First-principles data

crystal; space group; method; remark; result
As2Ca2Mg; Cmc21; DFT (r2SCAN); -; net magnetic moment 0.00 μB per formula unit
FeNiPt2; I-4m2; AM05; another spin order may be lower; total magnetic moment per formula unit 4.3 μB
Ag2CdSSnTe3; P1; DFT (r2SCAN); -; net magnetic moment 0.00 μB per formula unit
Co6GaSn; P4/mmm; DFT (r2SCAN); -; total spin moment 9.62 μB per formula unit
Cs3RbRhO4; Cm; DFT (r2SCAN); another spin order may be lower; net magnetic moment 3.00 μB/formula unit
BaCrS2; P4/nmm; DFT (r2SCAN); other calculations of this phase find no net moment; magnetic moment 4.0 μB per formula unit
Na3TaTe4; P-43m; r2SCAN+rVV10; -; net magnetic moment 0.00 μB per formula unit
AuGaSr3; C2/m; DFT (r2SCAN); -; magnetic moment per formula unit 0.33 μB